Calculations on LaY2Ga6 (space group P6/mmm) with r²SCAN yield an electric field gradient Vzz at La of 2.47 ×10²¹ V/m², a (Vxx − Vyy)/Vzz at the La site of 0.00, a modulus of the lanthanum nuclear quadrupole coupling e²Qq/h of 12.3 MHz, a highest zero-field quadrupole resonance frequency of the La nuclei of 2.63 MHz, an electric field gradient Vzz at Y of 2.02 ×10²¹ V/m² and a (Vxx − Vyy)/Vzz at the Y site of 0.00.
With r²SCAN, we obtain for tetragonal CaRhPtGa2 (space group I-4m2) an electric field gradient Vzz at Ca of -2.46 ×10²¹ V/m², a (Vxx − Vyy)/Vzz at the Ca site of 0.00, a modulus of the calcium nuclear quadrupole coupling e²Qq/h of 2.43 MHz, a highest zero-field quadrupole resonance frequency of the Ca nuclei of 0.520 MHz and a (Vxx − Vyy)/Vzz at the Rh site of 0.00.
With r²SCAN, we obtain for tetragonal Pd4Au4Bi (space group I4/mmm) an electric field gradient Vzz at Pd of -4.01 ×10²¹ V/m², a (Vxx − Vyy)/Vzz at the Pd site of 0.06, a modulus of the palladium nuclear quadrupole coupling e²Qq/h of 64.0 MHz, a highest zero-field quadrupole resonance frequency of the Pd nuclei of 19.2 MHz, an electric field gradient Vzz at Bi of -22.8 ×10²¹ V/m² and a (Vxx − Vyy)/Vzz at the Bi site of 0.00.
With r²SCAN, we obtain for tetragonal CaFeSn3 (space group I4mm) an electric field gradient Vzz at Ca of 0.22 ×10²¹ V/m², a (Vxx − Vyy)/Vzz at the Ca site of 0.00, a modulus of the calcium nuclear quadrupole coupling e²Qq/h of 0.221 MHz, a highest zero-field quadrupole resonance frequency of the Ca nuclei of 0.047 MHz, an electric field gradient Vzz at Fe of 1.73 ×10²¹ V/m² and a (Vxx − Vyy)/Vzz at the Fe site of 0.00.
With r²SCAN, we obtain for tetragonal CaHfAu2 (space group P4/mmm) an electric field gradient Vzz at Ca of -2.25 ×10²¹ V/m², a (Vxx − Vyy)/Vzz at the Ca site of 0.00, a modulus of the calcium nuclear quadrupole coupling e²Qq/h of 2.22 MHz, a highest zero-field quadrupole resonance frequency of the Ca nuclei of 0.477 MHz and a (Vxx − Vyy)/Vzz at the Hf site of 0.00.
Calculations on cubic Sr3Rh4Bi4 (space group I-43m) with r2SCAN+rVV10 yield an electric field gradient Vzz at Bi of -34.2 ×10²¹ V/m², a (Vxx − Vyy)/Vzz at the Bi site of 0.00, a modulus of the bismuth nuclear quadrupole coupling e²Qq/h of 349 MHz and a highest zero-field quadrupole resonance frequency of the Bi nuclei of 58.1 MHz.
Calculations on cubic Fr2LiCmI6 (space group Fm-3m) with r2SCAN+rVV10 yield an electric field gradient Vzz at Fr of 0.00 ×10²¹ V/m², an electric field gradient Vzz at Li of 0.00 ×10²¹ V/m², an electric field gradient Vzz at I of 14.4 ×10²¹ V/m², a (Vxx − Vyy)/Vzz at the I site of 0.00, a modulus of the iodine nuclear quadrupole coupling e²Qq/h of 240 MHz and a highest zero-field quadrupole resonance frequency of the I nuclei of 71.9 MHz.
With r²SCAN, we obtain for cubic Ba3Rh4Ga4 (space group I-43m) an electric field gradient Vzz at Ba of -15.3 ×10²¹ V/m², a (Vxx − Vyy)/Vzz at the Ba site of 0.00, a modulus of the barium nuclear quadrupole coupling e²Qq/h of 87.1 MHz, a highest zero-field quadrupole resonance frequency of the Ba nuclei of 43.6 MHz, an electric field gradient Vzz at Rh of -5.57 ×10²¹ V/m² and a (Vxx − Vyy)/Vzz at the Rh site of 0.00.
Calculations on trigonal LiAgPtCl6 (space group P-31c) with r²SCAN yield an electric field gradient Vzz at Li of 0.017 ×10²¹ V/m², a (Vxx − Vyy)/Vzz at the Li site of 0.00, a modulus of the lithium nuclear quadrupole coupling e²Qq/h of 0.017 MHz, a highest zero-field quadrupole resonance frequency of the Li nuclei of 0.008 MHz, an electric field gradient Vzz at Ag of -2.23 ×10²¹ V/m² and a (Vxx − Vyy)/Vzz at the Ag site of 0.00.
Calculations on monoclinic Pd2SnAs (space group P21/c) with r²SCAN yield an electric field gradient Vzz at Sn of -8.16 ×10²¹ V/m², a (Vxx − Vyy)/Vzz at the Sn site of 0.79, an electric field gradient Vzz at As of -7.24 ×10²¹ V/m², a (Vxx − Vyy)/Vzz at the As site of 0.72, a modulus of the arsenic nuclear quadrupole coupling e²Qq/h of 54.4 MHz and a highest zero-field quadrupole resonance frequency of the As nuclei of 29.5 MHz.
With r²SCAN, we obtain for monoclinic Zr2AgGa2 (space group C2/m) an electric field gradient Vzz at Ag of -4.36 ×10²¹ V/m² and a (Vxx − Vyy)/Vzz at the Ag site of 0.94.
Calculations on monoclinic CsBiCuCl5 (space group C2/c) with r2SCAN+rVV10 yield an electric field gradient Vzz at Cs of 8.45 ×10²¹ V/m², a (Vxx − Vyy)/Vzz at the Cs site of 0.06, a modulus of the cesium nuclear quadrupole coupling e²Qq/h of 0.701 MHz, a highest zero-field quadrupole resonance frequency of the Cs nuclei of 0.150 MHz, an electric field gradient Vzz at Bi of 17.3 ×10²¹ V/m² and a (Vxx − Vyy)/Vzz at the Bi site of 0.24.
Calculations on tetragonal V4GaAl4 (space group I4/mmm) with r²SCAN yield an electric field gradient Vzz at V of 1.41 ×10²¹ V/m², a (Vxx − Vyy)/Vzz at the V site of 0.83, a modulus of the vanadium nuclear quadrupole coupling e²Qq/h of 1.78 MHz, a highest zero-field quadrupole resonance frequency of the V nuclei of 0.353 MHz, an electric field gradient Vzz at Ga of 4.89 ×10²¹ V/m² and a (Vxx − Vyy)/Vzz at the Ga site of 0.00.
Calculations on monoclinic HfZrTiNi4As4 (space group Pm) with r²SCAN yield an electric field gradient Vzz at Hf of -8.39 ×10²¹ V/m², a (Vxx − Vyy)/Vzz at the Hf site of 0.10, a modulus of the hafnium nuclear quadrupole coupling e²Qq/h of 683 MHz, a highest zero-field quadrupole resonance frequency of the Hf nuclei of 146 MHz, an electric field gradient Vzz at Zr of -3.31 ×10²¹ V/m² and a (Vxx − Vyy)/Vzz at the Zr site of 0.29.
With r2SCAN+rVV10, we obtain for orthorhombic CH7NO (space group Pbca) an electric field gradient Vzz at N of -6.53 ×10²¹ V/m², a (Vxx − Vyy)/Vzz at the N site of 0.01, a modulus of the nitrogen nuclear quadrupole coupling e²Qq/h of 3.23 MHz and a highest zero-field quadrupole resonance frequency of the N nuclei of 2.43 MHz.
With r²SCAN, we obtain for cubic Laves phase YCo2 (space group Fd-3m) an electric field gradient Vzz at Y of 0.00 ×10²¹ V/m², an electric field gradient Vzz at Co of -3.27 ×10²¹ V/m², a (Vxx − Vyy)/Vzz at the Co site of 0.00, a modulus of the cobalt nuclear quadrupole coupling e²Qq/h of 33.2 MHz and a highest zero-field quadrupole resonance frequency of the Co nuclei of 7.11 MHz.
Calculations on BaAl2Sb2 (space group R-3m) with r2SCAN+rVV10 yield an electric field gradient Vzz at Ba of -1.25 ×10²¹ V/m², a (Vxx − Vyy)/Vzz at the Ba site of 0.00, a modulus of the barium nuclear quadrupole coupling e²Qq/h of 7.15 MHz, a highest zero-field quadrupole resonance frequency of the Ba nuclei of 3.58 MHz, an electric field gradient Vzz at Al of -2.62 ×10²¹ V/m² and a (Vxx − Vyy)/Vzz at the Al site of 0.00.
Calculations on orthorhombic NbNiAs2 (space group Pnma) with r²SCAN yield an electric field gradient Vzz at Nb of -3.05 ×10²¹ V/m², a (Vxx − Vyy)/Vzz at the Nb site of 0.22, a modulus of the niobium nuclear quadrupole coupling e²Qq/h of 23.6 MHz, a highest zero-field quadrupole resonance frequency of the Nb nuclei of 3.92 MHz, an electric field gradient Vzz at Ni of -2.78 ×10²¹ V/m² and a (Vxx − Vyy)/Vzz at the Ni site of 0.50.
Calculations on trigonal AgNb2S4 (space group P3m1) with r2SCAN+rVV10 yield an electric field gradient Vzz at Ag of -11.2 ×10²¹ V/m² and a (Vxx − Vyy)/Vzz at the Ag site of 0.00.
With r²SCAN, we obtain for Ni2PtZn (space group I4/mmm) an electric field gradient Vzz at Ni of -1.36 ×10²¹ V/m², a (Vxx − Vyy)/Vzz at the Ni site of 0.00, a modulus of the nickel nuclear quadrupole coupling e²Qq/h of 5.33 MHz, a highest zero-field quadrupole resonance frequency of the Ni nuclei of 2.67 MHz, an electric field gradient Vzz at Zn of 2.57 ×10²¹ V/m² and a (Vxx − Vyy)/Vzz at the Zn site of 0.00.
Calculations on triclinic C18H14N2O3S (space group P-1) with r2SCAN+rVV10 yield an electric field gradient Vzz at S of 7.12 ×10²¹ V/m², a (Vxx − Vyy)/Vzz at the S site of 0.07, a modulus of the sulfur nuclear quadrupole coupling e²Qq/h of 12.0 MHz and a highest zero-field quadrupole resonance frequency of the S nuclei of 5.98 MHz.
Calculations on rhombohedral Nb2Zn3Al (space group R-3m) with r²SCAN yield an electric field gradient Vzz at Nb of 1.60 ×10²¹ V/m², a (Vxx − Vyy)/Vzz at the Nb site of 0.00, a modulus of the niobium nuclear quadrupole coupling e²Qq/h of 12.4 MHz, a highest zero-field quadrupole resonance frequency of the Nb nuclei of 2.06 MHz, an electric field gradient Vzz at Zn of 2.91 ×10²¹ V/m² and a (Vxx − Vyy)/Vzz at the Zn site of 0.02.
Calculations on orthorhombic ZrTa2Ru2 (space group Cmcm) with r²SCAN yield an electric field gradient Vzz at Zr of 1.81 ×10²¹ V/m², a (Vxx − Vyy)/Vzz at the Zr site of 0.65, a modulus of the zirconium nuclear quadrupole coupling e²Qq/h of 7.69 MHz and a highest zero-field quadrupole resonance frequency of the Zr nuclei of 2.16 MHz.
Calculations on Ta5CrRu4 (space group P4/mmm) with r²SCAN yield an electric field gradient Vzz at Cr of 3.63 ×10²¹ V/m², a (Vxx − Vyy)/Vzz at the Cr site of 0.00, a modulus of the chromium nuclear quadrupole coupling e²Qq/h of 13.2 MHz and a highest zero-field quadrupole resonance frequency of the Cr nuclei of 6.58 MHz.
With r2SCAN+rVV10, we obtain for monoclinic AgSnAsTe3 (space group P21/m) an electric field gradient Vzz at Ag of -3.59 ×10²¹ V/m², a (Vxx − Vyy)/Vzz at the Ag site of 0.40, an electric field gradient Vzz at Sn of 7.52 ×10²¹ V/m², a (Vxx − Vyy)/Vzz at the Sn site of 0.07, an electric field gradient Vzz at As of -3.58 ×10²¹ V/m² and a (Vxx − Vyy)/Vzz at the As site of 0.63.
Calculations on C8H5Cl2NO (space group P21/c) with r2SCAN+rVV10 yield an electric field gradient Vzz at O of -13.4 ×10²¹ V/m², a (Vxx − Vyy)/Vzz at the O site of 0.28, a modulus of the oxygen nuclear quadrupole coupling e²Qq/h of 8.32 MHz, a highest zero-field quadrupole resonance frequency of the O nuclei of 2.46 MHz, an electric field gradient Vzz at N of -6.39 ×10²¹ V/m² and a (Vxx − Vyy)/Vzz at the N site of 0.36.
Calculations on tetragonal Sr5Au2O8 (space group I4/mmm) with r²SCAN yield an electric field gradient Vzz at O of 13.9 ×10²¹ V/m², a (Vxx − Vyy)/Vzz at the O site of 0.10, a modulus of the oxygen nuclear quadrupole coupling e²Qq/h of 8.62 MHz and a highest zero-field quadrupole resonance frequency of the O nuclei of 2.58 MHz.
With r²SCAN, we obtain for trigonal Ba3CdNb2O9 (space group P-3m1) an electric field gradient Vzz at Cd of -2.23 ×10²¹ V/m², a (Vxx − Vyy)/Vzz at the Cd site of 0.00, an electric field gradient Vzz at Nb of 1.31 ×10²¹ V/m², a (Vxx − Vyy)/Vzz at the Nb site of 0.00, a modulus of the niobium nuclear quadrupole coupling e²Qq/h of 10.1 MHz and a highest zero-field quadrupole resonance frequency of the Nb nuclei of 1.68 MHz.
Calculations on Ca2Ni5C3 (space group P4/mbm) with r²SCAN yield an electric field gradient Vzz at Ca of 1.39 ×10²¹ V/m², a (Vxx − Vyy)/Vzz at the Ca site of 0.54, a modulus of the calcium nuclear quadrupole coupling e²Qq/h of 1.37 MHz and a highest zero-field quadrupole resonance frequency of the Ca nuclei of 0.285 MHz.
Calculations on tetragonal Fe2NiIr5 (space group I4/mmm) with r²SCAN yield an electric field gradient Vzz at Fe of 2.33 ×10²¹ V/m², a (Vxx − Vyy)/Vzz at the Fe site of 0.24, an electric field gradient Vzz at Ni of 3.04 ×10²¹ V/m², a (Vxx − Vyy)/Vzz at the Ni site of 0.00, a modulus of the nickel nuclear quadrupole coupling e²Qq/h of 11.9 MHz and a highest zero-field quadrupole resonance frequency of the Ni nuclei of 5.95 MHz.
With r²SCAN, we obtain for orthorhombic CaNiIn (space group Pnma) an electric field gradient Vzz at Ca of 1.39 ×10²¹ V/m², a (Vxx − Vyy)/Vzz at the Ca site of 0.52, a modulus of the calcium nuclear quadrupole coupling e²Qq/h of 1.38 MHz, a highest zero-field quadrupole resonance frequency of the Ca nuclei of 0.286 MHz, an electric field gradient Vzz at Ni of 1.57 ×10²¹ V/m² and a (Vxx − Vyy)/Vzz at the Ni site of 0.33.
Calculations on monoclinic Zr3Ru2Si4 (space group C2/m) with r²SCAN yield an electric field gradient Vzz at Ru of 5.10 ×10²¹ V/m², a (Vxx − Vyy)/Vzz at the Ru site of 0.58, a modulus of the ruthenium nuclear quadrupole coupling e²Qq/h of 56.7 MHz and a highest zero-field quadrupole resonance frequency of the Ru nuclei of 16.1 MHz.